First-principles data

compound	symmetry	case	theory	remark	result
tetragonal PtCoW2	#139	-	PBEsol+DMFT	-	largest long-lived d-shell local moment in the paramagnetic state 0.282 μ_B; instantaneous d-shell moment (maximum over sites) 1.491 μ_B; ratio of the quasiparticle effective mass to the band mass 1.244
cubic VGe	#198	lattice parameters set to RuGe values	PBEsol+DMFT	-	largest long-lived d-shell local moment in the paramagnetic state 0.240 μ_B; instantaneous d-shell moment (maximum over sites) 1.916 μ_B; ratio of the quasiparticle effective mass to the band mass 1.304
rhombohedral Zn2SbNi3O8	#166	Ga_Zn center, 1 out of 4	PBEsol+DMFT	not the ground state	largest long-lived d-shell local moment in the paramagnetic state 1.843 μ_B; instantaneous d-shell moment (maximum over sites) 1.887 μ_B
orthorhombic WNb	#65	(0 1 0) facet, 4.5 Å slab	PBEsol+DMFT	-	largest long-lived d-shell local moment in the paramagnetic state 0.130 μ_B; instantaneous d-shell moment (maximum over sites) 1.741 μ_B; ratio of the quasiparticle effective mass to the band mass 1.066